PBE+D3(BJ) gives SnSiO4 in P21, #4 a cell volume V of 172.5 Å³ and a number of formula units Z of 2.